{"compound": "(100) tetragonal B1 Co1 N1 Sc1 surface", "space_group": "P4/nmm", "system": "4.9 Å film", "method": "PBEsol+DMFT", "electronic heat capacity coefficient γ [mJ/(mol K²)]": 11.924}
{"compound": "Sc2Ru2In", "space_group": "Immm", "method": "r2SCAN meta-GGA", "energy above hull [meV/atom]": 100, "cohesive energy [eV/atom]": 5.05, "states at Fermi level [per eV per atom]": 0.48, "unenhanced Sommerfeld coefficient [mJ/(mol K²)]": 5.65, "density [g/cm³]": 7.20}
{"compound": "orthorhombic Co1 Ga1 Se3", "space_group": "Cmc2_1", "method": "PET-MAD, harmonic, on a structure that the potential relaxed and DFT didn't", "ratio of the lowest phonon gap's upper edge to its lower (1 if there is no gap) by a learned potential": 1, "zero-point energy by a learned potential [meV per atom]": 33.4, "vibrational entropy at 298 K by a learned potential [J/(mol K)]": 161.5}
{"compound": "rhombohedral Cr3 Ni1 S6", "space_group": "R-3", "method": "r2SCAN meta-GGA", "isochoric heat capacity (50 K) [J/(mol K)]": 38, "isochoric heat capacity (100 K) [J/(mol K)]": 114, "isochoric heat capacity (200 K) [J/(mol K)]": 196, "isochoric heat capacity (298 K) [J/(mol K)]": 223, "isochoric heat capacity (600 K) [J/(mol K)]": 242, "isochoric heat capacity (1000 K) [J/(mol K)]": 247}
{"compound": "monoclinic Mo1 S4 Sn1", "space_group": "Cm", "system": "+1.5% biaxial strain in the (100) plane", "method": "PBEsol+DMFT", "electronic heat capacity coefficient γ [mJ/(mol K²)]": 4.632}
{"compound": "cubic Ga1 Ge1 Ni1", "space_group": "F-43m", "method": "r2SCAN meta-GGA", "energy above hull [meV/atom]": 30, "cohesive energy [eV/atom]": 4.06, "states at Fermi level [per eV per atom]": 0.33, "unenhanced Sommerfeld coefficient [mJ/(mol K²)]": 2.34, "density [g/cm³]": 7.51}
{"compound": "ZnFeSb", "space_group": "P4/nmm", "system": "on the lattice of CuFeSb", "method": "PBEsol+DMFT", "electronic heat capacity coefficient γ [mJ/(mol K²)]": 25.194}
{"compound": "tetragonal As1 La2 O2 P1 Rh2", "space_group": "P4mm", "method": "r2SCAN meta-GGA", "energy above hull [meV/atom]": 0.0, "cohesive energy [eV/atom]": 6.06, "states at Fermi level [per eV per atom]": 0.36, "unenhanced Sommerfeld coefficient [mJ/(mol K²)]": 6.80, "density [g/cm³]": 7.22}
{"compound": "trigonal Se2 Te2 V1 Zr1", "space_group": "P3m1", "method": "PBEsol+DMFT", "electronic heat capacity coefficient γ [mJ/(mol K²)]": 42.870}
{"compound": "monoclinic Au4 Hf1 Pd1", "space_group": "C2/m", "method": "r2SCAN meta-GGA", "energy above hull [meV/atom]": 46, "cohesive energy [eV/atom]": 4.42, "states at Fermi level [per eV per atom]": 0.30, "unenhanced Sommerfeld coefficient [mJ/(mol K²)]": 4.32, "density [g/cm³]": 17.19, "formation energy with spin-orbit coupling [eV/atom]": -0.420}
{"compound": "monoclinic Au1 Ga1 Sr3", "space_group": "C2/m", "method": "r2SCAN meta-GGA", "energy above hull [meV/atom]": 66, "cohesive energy [eV/atom]": 2.82, "states at Fermi level [per eV per atom]": 0.70, "unenhanced Sommerfeld coefficient [mJ/(mol K²)]": 8.25, "density [g/cm³]": 4.90, "formation energy with spin-orbit coupling [eV/atom]": -0.497}
{"compound": "BaPd5Sb2", "space_group": "Immm", "method": "r2SCAN meta-GGA", "energy above hull [meV/atom]": 68, "cohesive energy [eV/atom]": 4.04, "states at Fermi level [per eV per atom]": 0.47, "unenhanced Sommerfeld coefficient [mJ/(mol K²)]": 8.96, "density [g/cm³]": 9.06, "formation energy with spin-orbit coupling [eV/atom]": -0.576}
{"compound": "tetragonal Al6 La1 Pt1", "space_group": "P4/mmm", "method": "r2SCAN meta-GGA", "energy above hull [meV/atom]": 0.0, "cohesive energy [eV/atom]": 4.55, "states at Fermi level [per eV per atom]": 0.22, "unenhanced Sommerfeld coefficient [mJ/(mol K²)]": 4.16, "density [g/cm³]": 5.27, "formation energy with spin-orbit coupling [eV/atom]": -0.656}
{"compound": "trigonal As1 Pd1 S4 V2", "space_group": "P312", "method": "PBEsol+DMFT", "electronic heat capacity coefficient γ [mJ/(mol K²)]": 10.936}
{"compound": "SrAuZn2Al", "space_group": "I4mm", "method": "r2SCAN meta-GGA", "energy above hull [meV/atom]": 64, "cohesive energy [eV/atom]": 2.77, "states at Fermi level [per eV per atom]": 0.47, "unenhanced Sommerfeld coefficient [mJ/(mol K²)]": 5.55, "density [g/cm³]": 6.98, "formation energy with spin-orbit coupling [eV/atom]": -0.432}
{"compound": "cubic Be1 Mg31 Se32", "space_group": "P-43m", "system": "element: Be", "method": "r²SCAN, harmonic, at constant volume", "harmonic heat capacity at 298 K by r2SCAN [J/(mol K)]": 1459}
{"compound": "tetragonal B2 Cr1 Mn5 Nb2", "space_group": "P4/mbm", "method": "r2SCAN meta-GGA", "energy above hull [meV/atom]": 127, "cohesive energy [eV/atom]": 4.70, "states at Fermi level [per eV per atom]": 0.57, "unenhanced Sommerfeld coefficient [mJ/(mol K²)]": 13.4, "density [g/cm³]": 7.53}
{"compound": "Ca2Cu5Al12", "space_group": "R-3m", "method": "r2SCAN meta-GGA", "energy above hull [meV/atom]": 89, "cohesive energy [eV/atom]": 3.73, "states at Fermi level [per eV per atom]": 0.33, "unenhanced Sommerfeld coefficient [mJ/(mol K²)]": 14.6, "density [g/cm³]": 3.88}
{"compound": "hexagonal Ca2 Ga1 Ni3", "space_group": "P6_3/mmc", "method": "r2SCAN meta-GGA", "energy above hull [meV/atom]": 46, "cohesive energy [eV/atom]": 3.75, "states at Fermi level [per eV per atom]": 0.60, "unenhanced Sommerfeld coefficient [mJ/(mol K²)]": 8.52, "density [g/cm³]": 5.62}
{"compound": "C14 Laves phase ZrRu2", "method": "r2SCAN meta-GGA", "energy above hull [meV/atom]": 80, "cohesive energy [eV/atom]": 6.49, "states at Fermi level [per eV per atom]": 0.96, "unenhanced Sommerfeld coefficient [mJ/(mol K²)]": 6.75, "density [g/cm³]": 9.93}
{"compound": "Fe-B-Zr glass (15 at.% B and 7 at.% Zr, balance Fe)", "method": "r2SCAN meta-GGA", "remark": "a learned potential made the glass", "vibrational entropy at 300 K [k_B per atom]": 3.21, "zero-point energy [meV/atom]": 44.5}
{"compound": "monoclinic Au2 Pd8 Ta1", "space_group": "C2/m", "method": "r2SCAN meta-GGA", "energy above hull [meV/atom]": 0.0, "cohesive energy [eV/atom]": 4.62, "states at Fermi level [per eV per atom]": 0.31, "unenhanced Sommerfeld coefficient [mJ/(mol K²)]": 8.1, "density [g/cm³]": 13.9, "formation energy with spin-orbit coupling [eV/atom]": -0.296}
{"compound": "orthorhombic Ba2 Sb2 Sn1", "space_group": "Immm", "method": "r²SCAN+rVV10", "energy above hull [meV/atom]": 36, "cohesive energy [eV/atom]": 3.66, "states at Fermi level [per eV per atom]": 0.40, "unenhanced Sommerfeld coefficient [mJ/(mol K²)]": 4.70, "density [g/cm³]": 5.93, "formation energy with spin-orbit coupling [eV/atom]": -0.965}
{"compound": "orthorhombic Ir2 Ru1", "space_group": "Immm", "method": "r²SCAN, quasi-harmonic to first order, at constant pressure, with the electrons' part, if any", "heat capacity at constant pressure at 300 K by r2SCAN [J/(mol K)]": 74.4}